Computed values

Q: What does r2SCAN give for a randomly substituted solid solution of ScxMo1−xN (x = 0.75) in Fm-3m, no. 225?
A: The atomic volume is 11 A^3/atom.

Task: estimate the r2SCAN result for Pd4Cu3Al2 in P-3m1, no. 164.
Answer: atomic volume 13 A^3/atom

Task: estimate the PBEsol result for Ca2ZrSnN4 in P2/m (at 4 GPa).
Answer: atomic volume 13 A^3/atom

Task: estimate the r2SCAN result for Ta4V2C3As3 in C2/c, no. 15.
Answer: atomic volume 13 A^3/atom

Q: What does r²SCAN+U give for CoFe3In3O10 in R3m, no. 160?
A: The atomic volume is 12 A^3/atom.

Q: What does HSE06 give for IrP2 in P21/c, no. 14?
A: The atomic volume is 15 A^3/atom.

Task: estimate the PBEsol result for MgCdZnSe3 in P63mc, no. 186 (under 1.5 GPa pressure).
Answer: atomic volume 25 A^3/atom

Q: What does r2SCAN give for HfVPd6 in P63/mmc, no. 194?
A: The atomic volume is 15 A^3/atom.